DFT results

Within DFT-PBE, Sc3Al2N5 (C2/m) is found to have a conventional cell volume of 207.5 Å³ and a number of formula units Z of 2.
Ca3Ta2O3Te4 (P63) was studied in HSE12s, where its conventional cell volume equals 556.3 Å³, its number of atoms in the cell equals 24 and its volume per atom equals 23.18 Å³.
Within AM05, NaCl-type LiBr is found to have a conventional cell volume (8 atoms) of 166.1 Å³ and a volume per atom of 20.77 Å³.
Sc3AlN4 (Cmmm) was studied in PET-OMAD-S (machine-learned potential), where its conventional cell volume (16 atoms) equals 167.7 Å³.
Within DFT-r2SCAN, wurtz-stannite Li2CdGeO4 is found to have a conventional cell volume of 185.6 Å³ and a number of formula units Z of 2.
Within PET-OMat-S (machine-learned potential), InCu2Sb (P21/m) is found to have a conventional cell volume (Z = 2) of 150.6 Å³.
FePb2Sb (C2/m) was studied in r2SCAN+rVV10, where its conventional cell volume (Z = 40) equals 4344 Å³.
Within MACE-MPA-0 (machine-learned potential), Ba2Sn (Pnma) is found to have a conventional cell volume of 521.2 Å³ and a number of formula units Z of 4.
Within rVV10, Sb4S5 (P21) is found to have a conventional cell volume (18 atoms) of 524.7 Å³ and a volume per atom of 29.15 Å³.
Within DFT (LDA), MgSnN2 (P3m1) is found to have a conventional cell volume (Z = 1) of 54.72 Å³ and a volume per atom of 13.68 Å³.
InGaSe3 (P63/mmc) was studied in MACE-MPA-0 (machine-learned potential), where its conventional cell volume equals 255.9 Å³ and its number of formula units Z equals 2.
Within GFN1-xTB (tight binding), 3C-SiC (F-43m) is found to have a conventional cell volume of 90.16 Å³ and a number of formula units Z of 4.
Ti6GaN (R-3) was studied in DFT-PBEsol, where its conventional cell volume (hexagonal axes) equals 354.9 Å³, its number of formula units Z equals 3 and its volume per atom equals 14.79 Å³.
Sc3CoCu2 (P2/m) was studied in DFT-PBEsol, where its conventional cell volume (Z = 1) equals 95.17 Å³.
MgLaPt2Al2 (P-3m1) was studied in MACE-MPA-0 (machine-learned potential), where its conventional cell volume (Z = 1) equals 120.2 Å³.
Within DFT-r2SCAN, CsInCl3 (R-3) is found to have a conventional cell volume (hexagonal axes, 30 atoms) of 998.9 Å³.